First-principles data

Formula, Space group, Method, Result
Al2AsN, "Cm, No. 8", PBEsol, unit-cell volume 249.0 Å³; number of atoms in the cell 16; volume per atom 15.56 Å³
NaInSeS, I212121, r2SCAN+rVV10, unit-cell volume 438.4 Å³; number of formula units Z 4
Zr3O, "R-3c, No. 167", r2SCAN, "unit-cell volume (hexagonal axes, Z = 6) 431.8 Å³"
TiO2 (anatase), -, GFN1-xTB (tight binding), unit-cell volume 122.1 Å³; number of formula units Z 4; volume per atom 10.18 Å³
PdS, P42/mmc, PBE, unit-cell volume 77.01 Å³; number of formula units Z 2
ZrReS4, P-6m2, vdW-DF, unit-cell volume (Z = 1) 130.7 Å³; volume per atom 21.78 Å³
V2O, "P-3m1, No. 164", LDA, unit-cell volume 29.97 Å³; number of atoms in the cell 3; volume per atom 9.990 Å³
Ag4ZnGa7, "P-3m1, No. 164", r2SCAN, unit-cell volume (12 atoms) 203.3 Å³
NiBiTe, "P3m1, No. 156", r2SCAN, unit-cell volume (3 atoms) 72.70 Å³
Hf3V2In3, "Immm, No. 71", HSE03, unit-cell volume 312.0 Å³; number of formula units Z 2
GaAl2Sb3, "P3m1, No. 156", LDA, unit-cell volume 168.6 Å³; number of atoms in the cell 6
Sr5Y2Mn2O10, R-3m, r2SCAN+U, "unit-cell volume (hexagonal axes, 57 atoms) 872.7 Å³"
CaPdH2, P4/mmm, r2SCAN, unit-cell volume (4 atoms) 48.00 Å³
Mg3CuS3Se, "Cm, No. 8", r2SCAN+SOC, unit-cell volume 355.4 Å³; number of formula units Z 2
In2GaAs3, "Cm, No. 8", r2SCAN, unit-cell volume 317.6 Å³; number of formula units Z 2
In5PSb4, Cmmm, r2SCAN, unit-cell volume (20 atoms) 552.6 Å³
Cd5PbS5Te, "P3m1, No. 156", MACE-MPA-0 (machine-learned potential), unit-cell volume (12 atoms) 353.4 Å³; volume per atom 29.45 Å³
Fe3CoPt3, "Cm, No. 8", PET-OMat-S (machine-learned potential), unit-cell volume (14 atoms) 189.8 Å³
SiO2, "I4_1/amd, No. 141", BKS (force field), unit-cell volume (Z = 4) 98.37 Å³; volume per atom 8.198 Å³
B2 IrAl, Pm-3m, r2SCAN, unit-cell volume 26.90 Å³; number of atoms in the cell 2
Li19Sc4RhGa8, "F-43m, No. 216", r2SCAN, unit-cell volume (128 atoms) 2060 Å³; volume per atom 16.09 Å³
MgZnIn4N4F4, "F-43m, No. 216", PBE, unit-cell volume 832.3 Å³; number of formula units Z 4
Pb2Mo3C3Sn2, P3m1, vdW-DF-cx, unit-cell volume 192.9 Å³; number of formula units Z 1
Ru2Rh2Co, "R3m, No. 160", PBEsol, unit-cell volume (hexagonal axes) 193.9 Å³; number of formula units Z 3; volume per atom 12.93 Å³
ordered Zn0.25Cd0.75Te, "Pm-3m, No. 221", r2SCAN, unit-cell volume (8 atoms) 217.0 Å³; volume per atom 27.13 Å³
TlInCr2O8, "C2/m, No. 12", r2SCAN, unit-cell volume 395.5 Å³; number of formula units Z 2; volume per atom 16.48 Å³
TiTa2WS8, "P2/m, No. 10", HSE06+D3(BJ), unit-cell volume 209.9 Å³; number of formula units Z 1; volume per atom 17.49 Å³
RuCoGeSi, "P2_1, No. 4", PBEsol, unit-cell volume 100.3 Å³; number of formula units Z 2
CaZn2GaSi, "I-4m2, No. 119", r2SCAN+SOC, unit-cell volume (Z = 2) 182.3 Å³
Mo3Te3Br, R-3, r2SCAN+rVV10, "unit-cell volume (hexagonal axes, 42 atoms) 1087 Å³; volume per atom 25.89 Å³"
ZrPt8, "I4/mmm, No. 139", r2SCAN, unit-cell volume (18 atoms) 283.0 Å³
Sr5Hg7Ti12O36, "Imm2, No. 44", r2SCAN, unit-cell volume (Z = 2) 1398 Å³